{"compound": "AsTe", "space_group": "P-1", "method": "r2SCAN+rVV10", "elastic constant (C44) [GPa]": 4.9, "elastic constant (C55) [GPa]": 10.8, "elastic constant (C66) [GPa]": 19.1, "elastic constant (C14) [GPa]": -2.8, "elastic constant (C15) [GPa]": -2.3, "elastic constant (C16) [GPa]": -2.5}
{"compound": "GaInSr2S5", "space_group": "Cmc21, orthorhombic", "method": "r2SCAN", "elastic constant (C11) [GPa]": 121, "elastic constant (C12) [GPa]": 39.7, "elastic constant (C13) [GPa]": 27.3, "elastic constant (C22) [GPa]": 50.6, "elastic constant (C23) [GPa]": 47.0, "elastic constant (C33) [GPa]": 70.3}
{"compound": "RuNb14Ta", "space_group": "P4/mmm, tetragonal", "method": "r2SCAN", "elastic constant (C11) [GPa]": 274, "elastic constant (C12) [GPa]": 140, "elastic constant (C13) [GPa]": 140, "elastic constant (C33) [GPa]": 276, "elastic constant (C44) [GPa]": 22.6, "elastic constant (C66) [GPa]": 21.0}
{"compound": "AuCu2Y4Sb8", "space_group": "I-42m, tetragonal", "method": "r2SCAN", "elastic constant (C11) [GPa]": 122, "elastic constant (C13) [GPa]": 58.7, "elastic constant (C33) [GPa]": 85.5, "elastic constant (C66) [GPa]": 31.0}
{"compound": "La2Pt3AuGe4", "space_group": "P-4m2", "method": "r2SCAN", "elastic constant (C11) [GPa]": 200, "elastic constant (C12) [GPa]": 72.8, "elastic constant (C13) [GPa]": 108, "elastic constant (C33) [GPa]": 189, "elastic constant (C44) [GPa]": 51.6, "elastic constant (C66) [GPa]": 28.9}
{"compound": "GaBiO3", "space_group": "Pmc21, orthorhombic", "method": "r2SCAN", "elastic constant (C11) [GPa]": 226, "elastic constant (C12) [GPa]": 107, "elastic constant (C13) [GPa]": 86.3, "elastic constant (C22) [GPa]": 204, "elastic constant (C23) [GPa]": 40.0, "elastic constant (C33) [GPa]": 125}
{"compound": "Fe4YbGe2", "space_group": "P42/mnm, tetragonal", "method": "r2SCAN", "elastic constant (C11) [GPa]": 170, "elastic constant (C12) [GPa]": 66.2, "elastic constant (C13) [GPa]": 98.2, "elastic constant (C33) [GPa]": 144, "elastic constant (C44) [GPa]": 59.1, "elastic constant (C66) [GPa]": 58.2}
{"compound": "NiErGe3", "space_group": "Cmmm, orthorhombic", "method": "r2SCAN", "elastic constant (C11) [GPa]": 192, "elastic constant (C12) [GPa]": 73.3, "elastic constant (C13) [GPa]": 51.7, "elastic constant (C22) [GPa]": 265, "elastic constant (C23) [GPa]": 52.7, "elastic constant (C33) [GPa]": 188}
{"compound": "ordered RuSe0.5S1.5", "space_group": "P21, monoclinic", "method": "r2SCAN", "elastic constant (C11) [GPa]": 398, "elastic constant (C12) [GPa]": 59.8, "elastic constant (C13) [GPa]": 60.6, "elastic constant (C22) [GPa]": 397, "elastic constant (C23) [GPa]": 59.7, "elastic constant (C33) [GPa]": 397}
{"compound": "RuCrAs", "space_group": "Pnma, orthorhombic", "method": "r2SCAN", "elastic constant (C11) [GPa]": 205, "elastic constant (C12) [GPa]": 94.8, "elastic constant (C13) [GPa]": 104, "elastic constant (C22) [GPa]": 284, "elastic constant (C23) [GPa]": 126, "elastic constant (C33) [GPa]": 332}
{"compound": "EuAt2", "space_group": "P-3m1", "method": "r2SCAN+rVV10", "elastic constant (C11) [GPa]": 26.0, "elastic constant (C12) [GPa]": 6.7, "elastic constant (C13) [GPa]": 7.9, "elastic constant (C33) [GPa]": 19.5, "elastic constant (C44) [GPa]": 6.3, "elastic constant (C14) [GPa]": -3.1}
{"compound": "In5AuTe8", "space_group": "C2, monoclinic", "method": "r2SCAN+rVV10", "elastic constant (C46) [GPa]": -0.2}